compound & symmetry & method & result \\
\hline
Ba4SnCl10 & I4/m & DFT-r2SCAN & unit cell volume (Z = 2) 951.2 Å³ \\
WHfO4 & P2/c & DFT-PBEsol & unit cell volume (12 atoms) 138.8 Å³ \\
CsDyZnTe3 & Cmcm & PBE+D3 & unit cell volume 838.6 Å³; number of formula units Z 4 \\
Dy2PdGeO6 & P21/c & DFT-r2SCAN & cell volume 239.6 Å³; number of formula units Z 2 \\
Fe2Co3 & I4/mmm & DFT (LDA) & cell volume V (Z = 2) 104.8 Å³; volume per atom 10.48 Å³ \\
BaMnPb2 & I4/mmm & DFT (LDA) & conventional cell volume (16 atoms) 476.4 Å³ \\
WTi2Pt & P4/mmm & PET-OMAD-S (machine-learned potential) & cell volume (Z = 1) 60.88 Å³ \\
WTa & Cmmm & DFT-r2SCAN & unit cell volume 66.87 Å³; number of atoms in the cell 4 \\
UNi6Ge4 & P-6m2 & DFT-r2SCAN & volume of the conventional unit cell (Z = 1) 149.9 Å³; volume per atom 13.63 Å³ \\
Ti4AlCO2 & P63/mmc & DFT-r2SCAN & unit-cell volume 183.4 Å³; number of atoms in the cell 16 \\
ZrV2 & P63/mmc & r²SCAN+D3(BJ)+SOC & cell volume (Z = 4) 193.0 Å³ \\
ScAlN2 & R-3m & DFT (LDA) & cell volume (hexagonal axes) 114.1 Å³; number of formula units Z 3; volume per atom 9.509 Å³ \\